Computed values

Within DFT (r2SCAN), TiTa6W5 (Immm) is found to have a shortest Ta–W bond length of 2.78 Å and a shortest Ti–Ta bond length of 2.81 Å. Within r²SCAN+rVV10, Bi$_2$Se$_3$O$_{10}$(11$\bar{1}$) with a RuAl(100) overlayer (remark: this method failed a lab check: work of separation) is found to have a work of interfacial separation of 2.15 J/m². CaTiO$_3$(100) with a Ta$_2$GaC(0001) overlayer was studied in r²SCAN+rVV10, where its shortest film–substrate distance equals 1.97 Å and its interfacial dipole equals 1.28 eV. the SnAgHo (10$\bar{1}$2) surface (P6$_3$mc) (top layer Sn, then Ag and 2 Ho) was studied in DFT (r2SCAN), where its work function equals 4.1 eV. Within PET-MAD-S 1.6+D3(BJ) (machine-learned potential), gallium monobromide (GaBr) (Cmcm) (remark: doubtful: it relaxed to a cell whose proportions differ from the given one's by over 8%) is found to have an atomic volume of 29 A^3/atom. Sr2IrO4 (Cmce) was studied in DFT (r2SCAN), where its crystal density equals 7.37 g/cc, its E$_{compound}$ − E$_{competing}$ phases equals 6 meV/atom and its crystal binding energy relative to isolated atoms equals 5.35 eV per atom. Ca$_2$ZnN$_2$(001) grown on orthorhombic BiVO$_4$(010) was studied in r²SCAN+rVV10 with HSE06 band edges, where its barrier height for holes going from Ca$_2$ZnN$_2$ to BiVO$_4$ equals 2.76 eV. Y4InC2Bi (P-6m2) was studied in DFT (r2SCAN), where its interband part of Im ε(ω) at a photon energy of 0.5 eV equals 14, its interband part of Im ε(ω) at a photon energy of 0.75 eV equals 23, its interband part of Im ε(ω) at a photon energy of 1 eV equals 20, its interband part of Im ε(ω) at a photon energy of 1.25 eV equals 15, its interband part of Im ε(ω) at a photon energy of 1.5 eV equals 16 and its interband part of Im ε(ω) at a photon energy of 2 eV equals 12. Within r²SCAN+U+rVV10, adamite-type cobalt hydroxide phosphate is found to have an atomic volume of 11 A^3/atom. Within r²SCAN+U, NiFe2O4 (Ima2) is found to have a formation enthalpy of -1.6 eV per atom. In the lab, NiFe2O4 (Fd-3m) shows a formation enthalpy of -1081.1 kJ/mol. Within DFT (r2SCAN), orthorhombic Y2Mo3O12 (Pbcn) is found to have a b-axis electron effective mass of 1.3 m_e, an electron effective mass along [001] of 1.3 m_e and an effective mass of electrons along the crystallographic a axis of 19 m_e. Within Boltzmann equation in r²SCAN+U, Ba4Cu2Sc2O9 (Fmmm) is found to have a proportion of κ$_{lat}$ due to intermode phonon tunnelling at 300 K (Boltzmann transport, r²SCAN+U) of 14.27 % and an average phonon linewidth-to-frequency ratio at 300 K from the Boltzmann transport equation with r2SCAN+U of 3.79 %.